Simulation summary

Compound  Space group  Theory  Remark  Highest phonon wavenumber at q = 0 (without LO–TO splitting) [cm^-1]
Au1 C4 N4 Rb3  R3c  GGA-PBEsol  without LO-TO splitting  2094